Simulation summary

With r2SCAN, we obtain for V2W2O9 (R-3c) (remark: the magnetic order is undecided) a total magnetic moment of 4.00 μB per formula unit.
Calculations on ferrous oxide (Fm-3m) with PBEsol (remark: other calculations of this phase find no net moment) yield a total magnetic moment of 4.0 μB per formula unit.
Calculations on Co6ZrHfB4 (P6/mmm) with PBE yield a total magnetic moment of 0.00 μB per formula unit.
With r2SCAN+rVV10, we obtain for MnCuSeI (P4/nmm) a total magnetic moment of 0.00 μB per formula unit.
Calculations on lanthanum tristannide (Cmcm) with LDA yield a total magnetic moment of 0.00 μB per formula unit.
With r2SCAN+rVV10, we obtain for alpha-silver gallate a total magnetic moment of 0.00 μB per formula unit.
With r2SCAN+rVV10, we obtain for CuLaAs2 (P4/nmm) a total magnetic moment of 0.00 μB per formula unit.
With r2SCANh, we obtain for GaCd16Bi7Sb8O48 (R3) a total magnetic moment of 0.00 μB per formula unit.
Calculations on Y3N2F3 (R-3m) with r2SCAN yield a total magnetic moment of 0.00 μB per formula unit.
Calculations on Pb2GaCs (P4/mmm) with r2SCAN+rVV10 yield a total magnetic moment of 0.00 μB per formula unit.
With PBE, we obtain for CsNaSn2 (C2/c) a total magnetic moment of 0.00 μB per formula unit.
Calculations on Ba12SrO20 (I4mm) with r2SCAN yield a total magnetic moment of 0.00 μB per formula unit.
Calculations on Ga2HgCs4SiTe8 (Cc) with r2SCAN yield a total magnetic moment of 0.00 μB per formula unit.
With r2SCAN, we obtain for Pb2RuNaO6 (R3) (remark: another spin order may be lower) a total magnetic moment of 1.46 μB per formula unit.
Calculations on MgBaTe2 (I4/mcm) with r2SCAN+rVV10 yield a total magnetic moment of 0.00 μB per formula unit.
Calculations on chromium diphosphide (P6/mmm) with SCAN (remark: not the ground state) yield a total magnetic moment of 2.89 μB per formula unit.